Compound, Space group, Functional, Result
In5GaNAs5, Cm, r2SCAN, conventional cell volume (Z = 2) 600.7 Å³
CsSrVF6, Imma, r2SCAN+U, volume of the conventional unit cell (36 atoms) 634.7 Å³
TiMoNiAl, F-43m, PET-OMat-S (machine-learned potential), conventional cell volume 227.4 Å³; number of formula units Z 4; volume per atom 14.21 Å³
InAlPAs, P3m1, PET-MAD-S 1.6 (machine-learned potential), volume of the unit cell 194.3 Å³; number of formula units Z 2
ordered WS0.5Se1.5, P3m1, PBE+D3(BJ), cell volume V 115.1 Å³; number of atoms in the cell 6; volume per atom 19.18 Å³
CdAlAsS, R3m, r2SCAN+rVV10, "cell volume (hexagonal axes, 12 atoms) 283.2 Å³"
BaAu2GeTe4, I222, HSE06, cell volume V 549.5 Å³; number of atoms in the cell 16
CsCeCuS3, Cmcm, r2SCAN, volume of the unit cell 649.7 Å³; number of atoms in the cell 24
zinc telluride, R3m, MACE-MPA-0 (machine-learned potential), unit cell volume (hexagonal axes) 717.3 Å³; number of atoms in the cell 24
α-Sn, Fd-3m, PBEsol, cell volume (8 atoms) 278.4 Å³
LuHgOS, Cmme, HSE06, unit cell volume 302.9 Å³; number of atoms in the cell 16
GaAl2N3, P31m, r2SCAN, unit cell volume 128.8 Å³; number of atoms in the cell 12
niobium ditelluride, Cm, r2SCAN+D3(BJ), conventional cell volume 161.1 Å³; number of formula units Z 2
PSI, C2/m, HSE06+D3(BJ), conventional cell volume 286.5 Å³; number of atoms in the cell 12
AgAuNi6In2, Cm, PBEsol, cell volume 272.6 Å³; number of atoms in the cell 20
SiPO3N, P1, r2SCAN, conventional cell volume (6 atoms) 81.00 Å³
Ba3ZrNb2O9, P-3m1, PBEsol, cell volume V 207.9 Å³; number of atoms in the cell 15
Pb2STe, C2/m, r2SCAN, unit-cell volume 488.3 Å³; number of formula units Z 4
Tl2O, R-3m, optB86b-vdW, unit-cell volume (hexagonal axes) 417.6 Å³; number of atoms in the cell 18; volume per atom 23.20 Å³
Ge3SeTe2, Pmmn, BEEF-vdW, unit cell volume (Z = 2) 334.6 Å³
Cs2LuBr5, Pnma, HSEsol, conventional cell volume (Z = 4) 1197 Å³; volume per atom 37.42 Å³
Na2ZnO2, P21/c, r2SCAN, cell volume V (Z = 4) 257.8 Å³
alpha-ThSi2-type lanthanum disilicide, -, r2SCAN, volume of the unit cell 262.4 Å³; number of formula units Z 4; volume per atom 21.87 Å³
Cd3AsBr2Cl, Pm, r2SCAN, cell volume V 241.1 Å³; number of atoms in the cell 7
Pu2O3, P-3m1, MACE-MPA-0 (machine-learned potential), cell volume V (Z = 1) 73.94 Å³
La2ZnSnBi3, P-4m2, r2SCAN+rVV10, unit cell volume (Z = 1) 209.4 Å³; volume per atom 29.91 Å³
C4H16Cl6N2Pt, Immm, PET-MAD-S 1.6+D3(BJ) (machine-learned potential), unit cell volume (Z = 2) 759.1 Å³
SrMg2As2, P-3m1, PBEsol, cell volume V 122.9 Å³; number of formula units Z 1
Mn3F8, P-1, r2SCAN+U, volume of the conventional unit cell 138.4 Å³; number of atoms in the cell 11; volume per atom 12.58 Å³
stishovite (silica), P4_2/mnm, MACE-MPA-0+D3(BJ) (machine-learned potential), cell volume 47.92 Å³; number of formula units Z 2; volume per atom 7.986 Å³
ZnMn4S8, R-3m, r2SCAN, "unit cell volume (hexagonal axes, Z = 3) 734.4 Å³"
Ti4MoNi3, Cmcm, PBEsol, unit-cell volume 873.6 Å³; number of formula units Z 8